Calculated properties

Task: estimate the DFT (r2SCAN) result for MgHf2Pd2 (P4/mbm).
Answer: bulk modulus K 130 GPa

Q: What does DFT (r2SCAN) give for Ti₆TaRh₅ (No. 71)?
A: The width of the photon-energy range with hyperbolic dispersion is 0.00 eV and the average interband ε₂ between 800 and 2500 nm is 52.

Q: What does DFT (r2SCAN) give for C14 LaOs₂?
A: The interband imaginary permittivity ε″ at 3 eV is 21 and the interband imaginary permittivity ε″ at 5 eV is 11.

Task: estimate the a learned potential (on structures that it relaxed and DFT didn't) result for TiSn₂O₄ (No. 135) (ion: O, by: vacancy, directions: 3).
Answer: O vacancy migration barrier for 3D diffusion (machine-learning potential) 1.19 eV

Q: What does DFT (r2SCAN) give for YTiAu₆ (No. 25)?
A: The bulk modulus K is 132 GPa.

Task: estimate the r2SCAN+rVV10 result for OsSbS (Fdd2) (no spin).
Answer: E_form -0.32 eV per atom

Q: What does hybrid DFT (HSE06) give for NaMnO2 (P-1)?
A: The magnetic moment is 0.00 μB/atom.

Task: estimate the DFT (r2SCAN) result for Na₂CN₂ (No. 12).
Answer: hull distance 0.0 meV atom⁻¹, crystal binding energy relative to isolated atoms 4.45 eV per atom and density ρ 2.24 g/cc